Ge2Na4Se (Imma), spin polarization neglected
functional: DFT-r2SCAN
atomic volume: 24.9 A^3/atom